First-principles data

formula  space group  theory  calculated band-gap energy [eV]
Na2TaBiO6  Fm-3m  PBEsol  0.88